First-principles data

formula; space group; theory; remark; result
Ba3V2AlO9; Cm, No. 8; r²SCAN; another spin order may be lower; total moment μ_tot 0.99 μB per formula unit
LiCuS; P42/mmc, No. 131; r2SCAN+rVV10; -; total magnetic moment 0.00 μB/formula unit
orthorhombic YFeO3; -; r²SCAN; -; magnetic moment 0.00 μB per formula unit
Bi8Ga15IrO36; P2, No. 3; r2SCANh; -; magnetic moment 0.00 μB/formula unit
Sn2MnTe4; C2/m, No. 12; r2SCAN+rVV10; other calculations of this phase find no net moment; total magnetic moment per formula unit 4.01 μB
L12 MnNi3; Pm-3m, No. 221; LDA (VWN); -; total magnetic moment 4.39 μB per formula unit
NaBeAs; P63/mmc, No. 194; r²SCAN; -; net moment 0.00 μB/formula unit
YC6Te2; P-3m1, No. 164; r2SCAN+rVV10; -; magnetic moment 0.00 μB/formula unit
FeAu2Al2; I4/mmm, No. 139; r²SCAN; -; total spin moment 0.00 μB/formula unit
In2S3; R-3c; r2SCAN+rVV10; -; net magnetic moment per f.u. 0.00 μB
BaRh2AsP; I4mm; r²SCAN; -; total spin moment 0.00 μB per formula unit
CsTlPbBr6; F-43m, No. 216; r²SCAN; -; total spin moment per formula unit 0.00 μB
HgInP2; I-42m; r2SCAN+rVV10; -; net moment 0.00 μB/formula unit
Ti2FePt9; P4/mmm, No. 123; HSE; not the ground state; magnetic moment per formula unit 5.45 μB
Y3Au4Si4; Immm; r²SCAN; -; magnetic moment 0.00 μB/formula unit
Al3BC3; Pnma, No. 62; r²SCAN; -; net moment per formula unit 0.00 μB
Ta2Nb2C3As; P63/mmc, No. 194; r²SCAN; -; net magnetic moment 0.00 μB per formula unit
La2Ru2I; P63/mmc, No. 194; r2SCAN+rVV10; the magnetic order is undecided; net magnetic moment 1.27 μB per formula unit
WVSe2Te2; P3m1, No. 156; r²SCAN; another spin order may be lower; net moment per formula unit 0.96 μB
Cd2MnTe3; Imm2; r²SCAN; -; magnetic moment 0.00 μB per formula unit
LiNdSb2; P4/nmm, No. 129; r2SCAN+rVV10; 4f moments left out; net magnetic moment 0.00 μB/formula unit
AlVO3; R32, No. 155; GGA-PBE; -; net moment per formula unit 2.0 μB
CrSbO4; Cmcm, No. 63; AM05; not the ground state; net magnetic moment 2.98 μB per formula unit
Re2Se3Te; P3m1, No. 156; PBE+D3(BJ); -; magnetic moment per formula unit 0.36 μB